First-principles data

At the r²SCAN level, La2IrPd3Sn4 (P-4m2) shows a density of 9.32 g/cm³.
At the r²SCAN level, Zr2CuP2 (P63/mmc) shows a density of 6.207 g/cm³, a mean distance to the nearest neighbour of 2.437 Å, a lattice constant a of 3.800 Å, a lattice constant c of 13.18 Å and a mean distance from P to its 3 nearest neighbours of 2.397 Å.
At the r²SCAN level, Pd2Si (Immm) shows a density of 9.525 g/cm³, a mean distance to the nearest neighbour of 2.501 Å, a lattice constant a of 2.949 Å, a lattice constant b of 2.950 Å, a lattice constant c of 9.656 Å and a mean distance from the Pd site to its 12 nearest neighbours of 2.780 Å. When Pd2Si (P-62m) is measured, the density is 9.59 g/cm³.
According to r²SCAN, Sn2Ta3V3 (R32) has a density of 11.4 g/cm³.
According to r²SCAN, TbAgSn (P63mc) has a density of 8.96 g/cm³, an energy above competing phases of -85 meV/atom and a states at Fermi level of 0.12 per eV per atom.
At the r²SCAN level, Co56Al19W14Zr11 glass (remark: a learned potential made the glass) shows a density of 9.23 g/cm³.
At the r2SCAN+rVV10 level, GeHg2SiTe2 (Pm) shows a density of 8.082 g/cm³, a mean distance to the nearest neighbour of 2.783 Å, a mean distance from Ge to its 6 nearest neighbours of 2.877 Å and a mean distance from Si to its 6 nearest neighbours of 2.796 Å.
According to GGA-PBEsol, Co3P4 (Immm) (remark: doubtful: the cells may differ in a second way, such as a distortion that only some of them made, so their differences needn't come from the stated change) has a density of 5.694 g/cm³ and a mean distance to the nearest neighbour of 2.307 Å.
At the r²SCAN level, Mo3GaSi5 (Pnma) shows a density of 6.40 g/cm³, an energy above competing phases of 51 meV/atom, a cohesive energy of 5.15 eV/atom and a states at Fermi level of 0.22 per eV per atom.
According to r2SCAN+rVV10, BiW (P4/nmm) has a density of 13.68 g/cm³, an energy above competing phases of 308 meV/atom, a cohesive energy of 5.16 eV/atom and a states at Fermi level of 0.41 per eV per atom.
According to r²SCAN, RuSi2 (Cmce) has a density of 6.25 g/cm³, an energy above competing phases of -46 meV/atom and a cohesive energy of 5.77 eV/atom.
At the r²SCAN level, Cr2Ge (P-3m1) shows a density of 6.42 g/cm³, a cohesive energy of 3.56 eV/atom and a states at Fermi level of 0.39 per eV per atom.
According to r²SCAN, MgNb4Ru5 (P4/mmm) has a density of 9.53 g/cm³.
At the r2SCAN+rVV10 level, CH (Pnma) shows a density of 1.27 g/cm³, a cohesive energy of 5.00 eV/atom and a states at Fermi level of 0.049 per eV per atom.
According to r²SCAN, BiKO6Ti2 (P4mm) has a density of 5.74 g/cm³, an energy above competing phases of 24 meV/atom and a cohesive energy of 5.61 eV/atom. In experiments on K0.5Bi0.5TiO3 (alloy, tetragonal, P4mm), the density is 5.77 g/cm³ (ceramic, 298 K, X-ray density, powder XRD Rietveld).
At the r²SCAN level, PtSc2Zr (Cmcm) shows a density of 7.26 g/cm³.
According to r2SCAN+rVV10, 54.8HfO2-26.9ZrO2-7.5Al2O3-10.8TiO2 glass (mol%) (remark: a learned potential made the glass) has a density of 7.35 g/cm³.
According to r2SCAN+U, wolframite-type MgWO4 (P2/c) has a density of 6.89 g/cm³ and an energy above competing phases of -100 meV/atom. In experiments on it, the density is 6841 kg/m³.
According to r²SCAN, AsKO6Te (P-31c) (spin polarization neglected) has a density of 4.27 g/cm³ and a cohesive energy of 3.96 eV/atom.
According to r2SCAN+U, F6TiTl3 (Immm) has a density of 6.57 g/cm³.
According to r²SCAN, Hf4NiPt3 (Pmm2) has a density of 15.60 g/cm³, an energy above competing phases of 15 meV/atom, a cohesive energy of 6.92 eV/atom and a states at Fermi level of 0.45 per eV per atom.
According to r²SCAN, AlSiY (P63/mmc) has a density of 3.97 g/cm³, an energy above competing phases of 18 meV/atom, a cohesive energy of 4.78 eV/atom and a states at Fermi level of 0.15 per eV per atom.
At the r²SCAN level, AlFeGe2 (P-3m1) shows a density of 5.27 g/cm³, an energy above competing phases of 99 meV/atom, a cohesive energy of 4.03 eV/atom and a states at Fermi level of 0.24 per eV per atom.
At the r²SCAN level, N33Sc7TaTi22W3 (Cm) shows a density of 6.50 g/cm³.